Calculated properties

Tb2FeC4 (space group Ibam, #72) by r²SCAN+rVV10 (remark: 4f moments left out) => total spin moment 0.00 μB/formula unit
MnCrBO4 (space group Pnma) by HSE06 => total spin moment 0.00 μB/formula unit
Fe3VO6 (space group Pna21, #33) by r²SCAN+U => total spin moment 3.0 μB/formula unit
GdS2 (space group P21/c) by r²SCAN (remark: other calculations of this phase find no net moment) => total spin moment 7.00 μB/formula unit
HfF4 (space group R3m, #160) by r²SCAN+rVV10 => total spin moment 0.00 μB/formula unit
Sr6PdP (space group C2/m) by r²SCAN+rVV10 => total spin moment 0.84 μB/formula unit
PrAlTeO6 (space group P-31c, #163) by r²SCAN (remark: 4f moments left out) => total spin moment 0.00 μB/formula unit
BaSrZnCl6 (space group P21, #4) by r²SCAN+rVV10 => total spin moment 0.00 μB/formula unit
HfZr3Cr2N6 (space group P-3m1, #164) by PBE (remark: another spin order may be lower) => total spin moment 4.88 μB/formula unit
LiMnF4 (space group P2/c, #13) by r²SCAN => total spin moment 0.00 μB/formula unit
AuFeF6 (space group P-1, #2) by LDA+U (remark: other calculations of this phase find no net moment) => total spin moment 5.00 μB/formula unit
Lu3V7SbSiO24 (space group P1) by HSE06 => total spin moment 0.00 μB/formula unit